DFT results

We ran r²SCAN on Ni4Sb4TiZr2 (I-42m) (temp. 300 K) and found that its cubic forces at classical thermal displacements percent of harmonic is 14, its four phonon percent of heat carrying phonons scattering is 2 and its tunnelling percent of conductivity is 2.
We ran r²SCAN on orthorhombic BaGe2 (temp. 600 K) and found that its cubic forces at classical thermal displacements percent of harmonic is 29, its four phonon percent of heat carrying phonons scattering is 16 and its tunnelling percent of conductivity is 24.
When B24CMg2 (P-4n2) (temp. 300 K) is calculated with r²SCAN, the cubic forces at classical thermal displacements percent of harmonic is 12, the four phonon percent of heat carrying phonons scattering is 8 and the tunnelling percent of conductivity is 7.
We ran r²SCAN on Am2Ge2O7 (Fd-3m) (temp. 600 K) and found that its cubic forces at classical thermal displacements percent of harmonic is 18, its four phonon percent of heat carrying phonons scattering is 7 and its tunnelling percent of conductivity is 17.
When LaYO2Se (P21/m) (at 300 K) is calculated with r²SCAN, the cubic forces at classical thermal displacements percent of harmonic is 14, the four phonon percent of heat carrying phonons scattering is 8 and the tunnelling percent of conductivity is 3.
When Cr4CuSe8Zn (F-43m) (temp. 300 K) is calculated with r²SCAN, the cubic forces at classical thermal displacements percent of harmonic is 18, the four phonon percent of heat carrying phonons scattering is 6 and the tunnelling percent of conductivity is 2.
When I10OsTb6 (P-1) (temp. 300 K) is calculated with r2SCAN+rVV10, the cubic forces at classical thermal displacements percent of harmonic is 18, the four phonon percent of heat carrying phonons scattering is 8 and the tunnelling percent of conductivity is 9.
We ran r²SCAN on BaIrO6Ru (P312) (temp. 300 K) and found that its cubic forces at classical thermal displacements percent of harmonic is 16, its four phonon percent of heat carrying phonons scattering is 8 and its tunnelling percent of conductivity is 4.
When SrTe2 (I4/mcm) (at 300 K) is calculated with r2SCAN+rVV10, the cubic forces at classical thermal displacements percent of harmonic is 22, the four phonon percent of heat carrying phonons scattering is 8 and the tunnelling percent of conductivity is 5.
When Se2SmTl (R-3m) (temp. 300 K) is calculated with r2SCAN+rVV10, the cubic forces at classical thermal displacements percent of harmonic is 21, the four phonon percent of heat carrying phonons scattering is 20 and the tunnelling percent of conductivity is 4.
When AlCuP2Se6 (R3) (temp. 300 K) is calculated with r2SCAN+rVV10, the cubic forces at classical thermal displacements percent of harmonic is 17, the four phonon percent of heat carrying phonons scattering is 19 and the tunnelling percent of conductivity is 5.
When Ca2O8Pd3 (C2/m) (temp. 300 K) is calculated with r²SCAN, the cubic forces at classical thermal displacements percent of harmonic is 14, the four phonon percent of heat carrying phonons scattering is 3 and the tunnelling percent of conductivity is 1.
When PdSnSe3 (C2/m) (at 300 K) is calculated with r2SCAN+rVV10, the cubic forces at classical thermal displacements percent of harmonic is 18, the four phonon percent of heat carrying phonons scattering is 17 and the tunnelling percent of conductivity is 1.
We ran r²SCAN on O6RuSr4 (R-3c) (temp. 600 K) and found that its cubic forces at classical thermal displacements percent of harmonic is 21, its four phonon percent of heat carrying phonons scattering is 8 and its tunnelling percent of conductivity is 25.
We ran r²SCAN on AgCrS4Zr (Imma) (temp. 300 K) and found that its cubic forces at classical thermal displacements percent of harmonic is 20, its four phonon percent of heat carrying phonons scattering is 11 and its tunnelling percent of conductivity is 9.
We ran r²SCAN on Cd2S3Zn (Imm2) (temp. 300 K) and found that its cubic forces at classical thermal displacements percent of harmonic is 22, its four phonon percent of heat carrying phonons scattering is 25 and its tunnelling percent of conductivity is 1.
When Ba2FeS3 (Pnma) (temp. 300 K) is calculated with r2SCAN+rVV10, the cubic forces at classical thermal displacements percent of harmonic is 20, the four phonon percent of heat carrying phonons scattering is 5 and the tunnelling percent of conductivity is 5.
We ran r2SCAN+rVV10 on BrH2Sc (R-3m) (temp. 300 K) and found that its cubic forces at classical thermal displacements percent of harmonic is 18, its four phonon percent of heat carrying phonons scattering is 6 and its tunnelling percent of conductivity is 3.
We ran r2SCAN+rVV10 on Ca4BiNTe (Cmcm) (at 300 K) and found that its cubic forces at classical thermal displacements percent of harmonic is 16, its four phonon percent of heat carrying phonons scattering is 6 and its tunnelling percent of conductivity is 5.
We ran r²SCAN on CuMg2InS4 (I-42m) (at 600 K) and found that its cubic forces at classical thermal displacements percent of harmonic is 30, its four phonon percent of heat carrying phonons scattering is 27 and its tunnelling percent of conductivity is 7.
When MgSe (R3m) (temp. 300 K) is calculated with r2SCAN+rVV10, the cubic forces at classical thermal displacements percent of harmonic is 22, the four phonon percent of heat carrying phonons scattering is 17 and the tunnelling percent of conductivity is 0.00.
When Be2TeSe (P-4m2) (at 300 K) is calculated with r²SCAN, the cubic forces at classical thermal displacements percent of harmonic is 16, the four phonon percent of heat carrying phonons scattering is 6 and the tunnelling percent of conductivity is 0.00.
We ran r2SCAN+rVV10 on Ba2La2Se5 (Cmce) (temp. 600 K) and found that its cubic forces at classical thermal displacements percent of harmonic is 24, its four phonon percent of heat carrying phonons scattering is 12 and its tunnelling percent of conductivity is 30.
We ran r²SCAN on CsMn(CN)3 (Fm-3m) (at 600 K) and found that its cubic forces at classical thermal displacements percent of harmonic is 21.
When In2S2Se2Zn (P1) (temp. 600 K) is calculated with r2SCAN+rVV10, the cubic forces at classical thermal displacements percent of harmonic is 27, the four phonon percent of heat carrying phonons scattering is 17 and the tunnelling percent of conductivity is 3.
When CdNa2STe (P3m1) (temp. 300 K) is calculated with r2SCAN+rVV10, the cubic forces at classical thermal displacements percent of harmonic is 28, the four phonon percent of heat carrying phonons scattering is 12 and the tunnelling percent of conductivity is 11.
We ran r2SCAN+rVV10 on Al2SeTe2 (Imm2) (temp. 600 K) and found that its cubic forces at classical thermal displacements percent of harmonic is 25, its four phonon percent of heat carrying phonons scattering is 27 and its tunnelling percent of conductivity is 3.
When CaF2-type CoSi2 (temp. 300 K) is calculated with r²SCAN, the cubic forces at classical thermal displacements percent of harmonic is 17, the four phonon percent of heat carrying phonons scattering is 5 and the tunnelling percent of conductivity is 1.
We ran r²SCAN on CaO4Sc2 (Pnma) (temp. 600 K) and found that its cubic forces at classical thermal displacements percent of harmonic is 19, its four phonon percent of heat carrying phonons scattering is 15 and its tunnelling percent of conductivity is 26.
We ran r²SCAN on YSc(BO3)2 (R-3) (at 600 K) and found that its cubic forces at classical thermal displacements percent of harmonic is 20, its four phonon percent of heat carrying phonons scattering is 9 and its tunnelling percent of conductivity is 12.
We ran r²SCAN on MnN5Sr6 (P63/mcm) (temp. 300 K) and found that its cubic forces at classical thermal displacements percent of harmonic is 18, its four phonon percent of heat carrying phonons scattering is 8 and its tunnelling percent of conductivity is 13.
When Sr2ZnP2 (Ibam) (at 300 K) is calculated with r2SCAN+rVV10, the cubic forces at classical thermal displacements percent of harmonic is 19, the four phonon percent of heat carrying phonons scattering is 6 and the tunnelling percent of conductivity is 6.